First-principles data

rock-salt MgSe (-3% uniaxial strain along [111], other dimensions held) was studied in LDA, where its theoretical smallest direct gap equals 2.566 eV. Experimentally, unstrained MgSe (zincblende, F-43m) has a band gap of 4.0 eV.
Fe2MnPt3 (P2/m, No. 10) was studied in GGA-PBEsol (remark: not the ground state), where its formation energy equals -0.21 eV/atom.
211 MAX phase AlCCr2 was studied in r²SCAN, where its shear modulus equals 134 GPa, its Young's modulus equals 317 GPa, its Poisson ratio equals 0.18, its density equals 5.27 g/cm³, its hydrostatic bulk modulus equals 167 GPa and its universal anisotropy index equals 0.01. Experiment gives AlCCr2 (P63/mmc) a shear modulus of 116 GPa (211 MAX phase), a Young's modulus of 299 GPa (polycrystal, sintered, density 4.95 g/cm3, parallel to compaction direction), a Poisson's ratio of 0.2, a density of 5.1 g/cm³ and a bulk modulus of 166 GPa (anvil cell compression).
Br5In2K3 (I4/mmm, No. 139) was studied in evGW@r2SCAN, where its theoretical smallest direct gap equals 3.600 eV.